When orthorhombic scandium iridium sulfide (Sc₃IrS₆) (Fdd2) is calculated with the Wannier-Mott model (on r²SCAN's masses and permittivity) (remark: by the Wannier-Mott model), the calculated excitonic binding energy entering the optical bandgap is 0.10 eV.